Simulation summary

Cr₂MnS₄ (space group C2/m, No. 12) by DFT (r2SCAN) → percent change of axes for 1 percent of volume (a) 0.35, percent change of axes for 1 percent of volume (b) 0.26, percent change of axes for 1 percent of volume (c) 0.31
W₃PbSrBaSi₃N₁₂ (space group P6₃, No. 173), temperature: 300 by Boltzmann equation in PET-MAD, on a structure that the potential relaxed and DFT didn't → mean lattice thermal conductivity at 300 K by the Boltzmann equation in a learned potential 2.20 W/(m K), lattice thermal conductivity in its best direction at 300 K by the Boltzmann equation in a learned potential 2.32 W/(m K), lattice thermal conductivity in its worst direction at 300 K by the Boltzmann equation in a learned potential 2.15 W/(m K), ratio of the best direction's lattice thermal conductivity to the worst's at 300 K by the Boltzmann equation in a learned potential 1.08, mean lattice thermal conductivity with one isotope of each element at 300 K by the Boltzmann equation in a learned potential 2.23 W/(m K), mean width of the phonons, as a share of their frequency, at 300 K by the Boltzmann equation in a learned potential 1.84 %
SnTiO3 (space group R-3c) by DFT (r2SCAN) → onset of strong absorption (10 per μm) 2.442 eV, reflectance at 589 nm 30.06 %, refractive index at 589 nm 3.422, extinction coefficient at 589 nm 0.124
InMgYS₄ (space group Imma, No. 74), Zr_Y defect by hybrid DFT (HSE06) (remark: further charges may be stable) → transition level above valence band (+1/0) 1.70 eV, transition level below conduction band (+1/0) 0.02 eV